Mn₂HfSe₄ (Pbam, orthorhombic) by r²SCAN+rVV10 -> net spin moment 0.0 Bohr magnetons per atom